DFT results

| Crystal | Space group | Theory | Result |
|---|---|---|---|
| ordered Ba3Sr0.25Ca0.75Ru2O9 | P-3m1 | r2SCAN meta-GGA | effective mass of holes in the a–b plane 5.3 m_e |
| magnesium manganese iron oxide (Mg14MnFeO16) | P4/mmm | r2SCAN+U | effective mass of holes in the a–b plane 7.9 m_e; effective mass of holes in the c direction 1.4 m_e |
| francium yttrium manganese selenide (FrYMnSe3) | Cmcm | r2SCAN+rVV10 | b-axis hole mass m_h,b 2.9 m_e; hole effective mass along the a axis 4.3 m_e; effective mass of holes in the c direction 5.0 m_e |
| thallium magnesium indium bromide (Tl3MgIn3Br8) | R-3m | r2SCAN+rVV10 | effective mass of holes in the a–b plane 0.76 m_e; effective mass of holes in the c direction 0.57 m_e |
| lanthanum manganese aluminum selenide (La3MnAlSe7) | P63 | r2SCAN+rVV10 | effective mass of holes in the a–b plane 2.0 m_e; effective mass of holes in the c direction 3.2 m_e |
| K2CuCl2F2 | Cmce | r2SCAN meta-GGA | effective mass of holes in the c direction 3.5 m_e; b-axis hole mass m_h,b 3.9 m_e; hole effective mass along the a axis 20 m_e |
| Li4Cr3VO8 | P2/m | r2SCAN+U | hole effective mass along the a axis 8.4 m_e |
| ordered Cs3AgBr1.5Cl0.5 | C2/m | r2SCAN+rVV10 | b-axis hole mass m_h,b 1.5 m_e |
| calcium cadmium oxide (Ca4CdO5) | C2/m | r2SCAN meta-GGA | b-axis hole mass m_h,b 3.0 m_e; hole effective mass m_h* at 2° from [001] 3.1 m_e; hole effective mass at 2° from the a* axis 3.7 m_e |
| Pb4Sn2Ta2O13 | Imm2 | r2SCAN meta-GGA | hole effective mass along the a axis 0.75 m_e; b-axis hole mass m_h,b 5.8 m_e; effective mass of holes in the c direction 16 m_e |